Computed values

Formula; Space group; Case; Theory; Remark; Result
Sr2HoMoO6; P21/c, no. 14; -; r2SCAN+U; -; "shear modulus G 72 GPa; modulus of elasticity in tension 187 GPa"
α-aluminum(III) oxide; -; complex formed by a hafnium atom occupying an aluminum lattice site and a zinc atom occupying an aluminum lattice site; HSE06 hybrid DFT; shallow levels aren't counted; highest thermodynamically stable charge state 2 e
Sc3Zr3MnAs2; P-62m, no. 189; -; r2SCAN meta-GGA; -; "V_zz at the Sc nucleus -3.72 ×10²¹ V/m²; electric field gradient asymmetry η at the scandium nucleus 0.05; size of the Sc NMR quadrupolar coupling C_Q 19.8 MHz; highest NQR transition frequency for Sc 4.24 MHz; V_zz at the Zr nucleus 2.82 ×10²¹ V/m²; electric field gradient asymmetry η at the zirconium nucleus 0.06"
InGaSSe; P63mc; -; r2SCAN+D3(BJ); -; lowest ω_opt(Γ) (< 0 if imaginary) 18.18 cm⁻¹
Al2(CN2)3; R-3c, no. 167; -; r2SCAN meta-GGA; -; "r.m.s. amplitude of thermal vibration of Al along the c-axis at T = 298 K 0.062 Å; u_rms,⊥c(Al, 298 K) 0.075 Å; r.m.s. amplitude of thermal vibration of C along the c-axis at T = 298 K 0.066 Å; u_rms,⊥c(C, 298 K) 0.080 Å; r.m.s. amplitude of thermal vibration of N along the c-axis at T = 298 K 0.068 Å; u_rms,⊥c(N, 298 K) 0.091 Å"
SrRh6GeAs3; P-6m2, no. 187; -; r2SCAN meta-GGA; -; "ε_2 at 3 eV excluding the intraband (Drude) term 14; ε_2 at 5 eV excluding the intraband (Drude) term 7.2"
LiYbPd2Sn4; Amm2, no. 38; -; r2SCAN meta-GGA; -; "reflectivity at 450 nm 51 %; reflectivity at 550 nm 55 %; reflectivity at 633 nm 53 %; reflectivity at 650 nm 53 %"
InBi3Te4; I4/mmm; (100) surface, 12.8 Å film; r2SCAN meta-GGA; -; E_surf 0.21 J/m^2